Simulation summary

compound & theory & remark & electron barrier [eV] & hole barrier [eV] \\
\hline
I41md NbP(001) on I41/amd ZrSiO4(110), fit 2 & r²SCAN+rVV10 with HSE06 band edges & this method failed a lab check: a barrier's change between two metals on one substrate & 1.71 & 4.78 \\
Fd-3m LaMg$_2$(100) on top of Fm-3m MgO(100) & r²SCAN+rVV10 with HSE06 band edges & this method failed a lab check: a barrier's change between two metals on one substrate & 2.31 & 4.39 \\
YSn3 on In2AsP(001) & r²SCAN with HSE06 band edges & this method failed its lab check & -0.32 & 1.07 \\
Pm-3m AuZn(100) on top of F-43m CdS(110) & r²SCAN+rVV10 with HSE06 band edges & this method failed a lab check: a barrier's change between two metals on one substrate & 0.326 & 1.78 \\
monolayer PdSe2 on Ca2N & r²SCAN+rVV10 with HSE06 band edges & the sheet didn't stay whole; this method failed a lab check: a barrier's change between two contacts, against spectra & 0.993 & 1.25 \\
Fm-3m Au(100) on top of P4$_2$/ncm AuBr(001) & r²SCAN+rVV10 with HSE06 band edges & this method failed a lab check: a barrier's change between two metals on one substrate & 1.36 & 1.14 \\
P-42$_1$c Pd$_4$S(110) on top of C2/c SrGeO$_3$(11-1) & r²SCAN+rVV10 with HSE06 band edges & this method failed a lab check: a barrier's change between two metals on one substrate & 1.52 & 3.75 \\
Pm-3m PdCu$_3$(100) on top of Pnma SrHfO$_3$(010) & r²SCAN+rVV10 with HSE06 band edges & this method failed a lab check: a barrier's change between two metals on one substrate & 2.61 & 3.14 \\
I4/m Ta4N5(001) on P2/c GdTaO4(11-1) & r²SCAN+rVV10 with HSE06 band edges & this method failed a lab check: a barrier's change between two metals on one substrate; 4f levels left out & 0.97 & 4.64 \\
Fm-3m Ag(110) on top of I4/mmm Nd$_2$O$_2$Te(103) & r²SCAN+rVV10 with HSE06 band edges & this method failed a lab check: a barrier's change between two metals on one substrate; 4f levels left out & 0.651 & 1.52 \\
Fm-3m ZrN(100) on top of P-3m1 SrMg$_2$Sb$_2$(10-11) & r²SCAN+rVV10 with HSE06 band edges & this method failed a lab check: a barrier's change between two metals on one substrate & 0.12 & 1.18 \\
Cu(111) contact to ML ZrSe$_2$ & r²SCAN+rVV10 with HSE06 band edges & this method failed a lab check: a barrier's change between two contacts, against spectra & 0.222 & 0.82 \\
InAs(001)–Nb interface & r²SCAN with HSE06 band edges & this method failed a lab check: a barrier's change between two contacts on one III–V crystal; this method failed a lab check: a barrier's change between two nitrides or other such compounds on Si or Ge & -0.390 & 0.639 \\
La$_{0.7}$Nb$_{0.3}$O$_{1.8}$ on a ML MoS$_2$ substrate & r²SCAN with hybrid band edges & a learned potential made the glass; this method failed its lab check & 3.017 & 0.274 \\
InP(001)–CoGa interface & r²SCAN with HSE06 band edges & this method failed a lab check: a barrier's change between two contacts on one III–V crystal; this method failed a lab check: a barrier's change between two nitrides or other such compounds on Si or Ge & 0.392 & 0.944 \\
c-BN(110)–Mo$_2$C interface & r²SCAN with HSE06 band edges & this method failed its lab check & 2.69 & 3.10 \\